| formula | symmetry | case | theory | result |
|---|---|---|---|---|
| palladium rhodium selenide (PdRh3Se8) | C2/m, no. 12 | - | r²SCAN+rVV10 | average Bader volume of Pd 15.6 Å3; average Bader volume of Rh 15.3 Å3; average Bader volume of Se 21.6 Å3 |
| LaFeCuSi2 | I-4m2 | - | r²SCAN | La 5d orbital occupancy per atom 2.4; occupied La 5d band centre relative to EF -2.72 eV; La 4f orbital occupancy per atom 0.2; occupied La 4f band centre relative to EF -2.07 eV; Fe 3d orbital occupancy per atom 6.8; occupied Fe 3d band centre relative to EF -2.39 eV |
| zirconium antimonide (ZrSb) | P213, no. 198 | - | r²SCAN | temperature coefficient of resistivity at 300 K 0.36 % per K; electrical resistivity at 77 K 3.6 μΩ-cm; 8 nm wire resistivity at 300 K along the best of three axes 44 μΩ-cm; current-weighted carrier mean free path ℓ (300 K) 8.6 nm; Drude scattering time τ at 300 K 14 fs; electronic part of the thermal conductivity at 300 K derived from the electrical resistivity via the W–F law 32 W/mK |
| HfSi5C6 | R3 | -1.5% biaxial strain in the (0001) plane | WC | theoretical Eg 1.24 eV |